Calculated properties

[DFT-HSE06] vacancy-ordered double perovskite Cs2TeCl6 (space group Fm-3m): cell volume (36 atoms) = 1235 Å³